Calculated properties

Task: estimate the DFT (r2SCAN) result for B6Nb2W [R-3m, No. 166].
Answer: cell volume (hexagonal axes) 244.7 Å³, number of atoms in the cell 27 and volume per atom 9.062 Å³

Q: What does DFT (PBEsol) give for RbRhO2 [R-3m]?
A: The volume of the unit cell (hexagonal axes) is 158.5 Å³ and the number of atoms in the cell is 12.

Q: What does PET-OMat-S+D3(BJ) (machine-learned potential) give for CdMgS4Zn2 [P3m1, No. 156]?
A: The unit cell volume is 172.3 Å³ and the number of formula units Z is 1.

Task: estimate the PBEsol+D3(BJ) result for portlandite (CaH2O2).
Answer: unit cell volume (5 atoms) 50.34 Å³ and volume per atom 10.07 Å³

Q: What does DFT (PBEsol) give for CoLaSr [Cmcm, No. 63]?
A: The volume of the unit cell is 367.4 Å³ and the number of atoms in the cell is 12.

Task: estimate the MACE-MPA-0+D3(BJ) (machine-learned potential) result for GaInSe2 [P-3m1, No. 164].
Answer: cell volume 220.4 Å³ and number of atoms in the cell 8

Q: What does DFT (r2SCAN) give for Ga6Ir2Rh [P-3m1, No. 164]?
A: The volume of the conventional unit cell is 151.4 Å³ and the number of formula units Z is 1.

Task: estimate the DFT (r2SCAN) result for Mg4NbS3O2 [Cm].
Answer: cell volume V (20 atoms) 291.6 Å³

Q: What does HSE06+D3 give for BN (boron nitride) [P63mc, No. 186]?
A: The unit cell volume (Z = 8) is 92.00 Å³.

Task: estimate the PET-OMat-S (machine-learned potential) result for C4GeSi14Sn [Pm, No. 6].
Answer: unit cell volume 339.9 Å³, number of atoms in the cell 20 and volume per atom 16.99 Å³

Q: What does PET-OMAD-S (machine-learned potential) give for Hf3Ti3CoSeS [P-6]?
A: The volume of the conventional unit cell (9 atoms) is 143.6 Å³.

Task: estimate the LDA+U result for CoFPSn [P4/mmm, No. 123].
Answer: unit-cell volume 65.26 Å³ and number of atoms in the cell 4

Q: What does DFT (r2SCAN) give for Cu4NiSe4 [I-42m, No. 121]?
A: The volume of the unit cell (18 atoms) is 336.8 Å³.

Task: estimate the N12 result for CoIn2 [I4/mcm, No. 140].
Answer: conventional cell volume 215.7 Å³ and number of atoms in the cell 12

Q: What does DFT (r2SCAN) give for NiIrGe2 [P21/c]?
A: The volume of the conventional unit cell is 233.1 Å³, the number of formula units Z is 4 and the volume per atom is 14.57 Å³.

Task: estimate the r2SCAN+rVV10 result for CdHg2S5SeZn3 [Cm, No. 8].
Answer: unit-cell volume 543.0 Å³ and number of atoms in the cell 24

Q: What does LAK give for AlAsIr2Pt2 [P4mm, No. 99]?
A: The conventional cell volume is 97.34 Å³ and the number of formula units Z is 1.

Task: estimate the DFT (r2SCAN) result for MnRhIr [I4mm].
Answer: volume of the unit cell (Z = 6) 245.5 Å³

Q: What does r2SCAN+rVV10 give for ClFNa2 [P4/mmm, No. 123]?
A: The volume of the conventional unit cell is 69.24 Å³ and the number of atoms in the cell is 4.

Q: What does PET-OMat-S (machine-learned potential) give for GeSi [Cm, No. 8]?
A: The volume of the conventional unit cell is 351.1 Å³ and the number of formula units Z is 8.

Q: What does DFT (r2SCAN) give for BeTe (beryllium telluride) [F-43m, No. 216]?
A: The volume of the conventional unit cell is 182.0 Å³ and the number of formula units Z is 4.

Task: estimate the SevenNet-0 (machine-learned potential) result for wurtzite beryllium selenide [P63mc, No. 186].
Answer: unit cell volume 70.01 Å³ and number of atoms in the cell 4

Q: What does DFT (r2SCAN) give for Zn2Si2AsP3 [C2]?
A: The cell volume V (16 atoms) is 312.0 Å³.

Task: estimate the DFT (r2SCAN) result for PtSi2Zr2 [C2/m, No. 12].
Answer: volume of the conventional unit cell (20 atoms) 342.4 Å³

Task: estimate the DFT (PBE) result for CHf4N6SiZr4 [P2/m, No. 10].
Answer: volume of the conventional unit cell 206.5 Å³ and number of formula units Z 1

Q: What does hybrid DFT (HSE06) give for LiSn2P3O10 [P21/c]?
A: The unit-cell volume (Z = 4) is 1029 Å³.

Q: What does vdW-DF2 give for CdI2-type titanium ditelluride?
A: The cell volume V is 93.86 Å³, the number of formula units Z is 1 and the volume per atom is 31.29 Å³.

Task: estimate the AM05 result for Fe2MnPdPt2 [P4/mmm, No. 123].
Answer: unit-cell volume (6 atoms) 81.36 Å³

Task: estimate the DFT (r2SCAN) result for fcc tantalum metal.
Answer: unit cell volume (4 atoms) 74.87 Å³

Q: What does PET-OMat-S (machine-learned potential) give for NiAl2 [P-3m1]?
A: The cell volume V (Z = 1) is 41.40 Å³.

Q: What does DFT (r2SCAN) give for Sc2RhIr4AlB2 [Cmmm]?
A: The volume of the conventional unit cell (20 atoms) is 265.4 Å³.

Q: What does HISS give for HfNi5 [Cmmm, No. 65]?
A: The cell volume V (Z = 2) is 141.3 Å³.